Calculated properties

## (101) MgAl2SiN4 surface (I-42m), terminated by a half layer of Mg, with N beneath, from the bulk band edges
HSE results
surface ionization potential (IP): 6.2 eV

## Ca3PuO6 (R-3)
r²SCAN results
electron effective mass for density of states calculations: 14 m_0
effective density of states in the conduction band at room temperature: 1.3e+21 cm^-3
separation between the lowest conduction band and the next one of the same spin: 0.00 eV
opposite-spin CB edge relative to the overall CB minimum: 0.59 eV
valence-band hole effective mass: 21 m_0
DOS effective mass m*_DOS (holes): 8.3 m_0

## Ba2Mg6ZnGa (R-3m)
r²SCAN results
shortest Mg–Zn bond length: 2.63 Å
shortest Mg–Ga bond length: 2.79 Å
shortest Ba–Mg bond length: 3.73 Å

## PtTe2 (P-3m1)
r2SCAN+rVV10 results
rms vibrational amplitude of platinum along a single axis at T = 0 K: 0.030 Å
rms vibrational amplitude of tellurium along a single axis at T = 0 K: 0.036 Å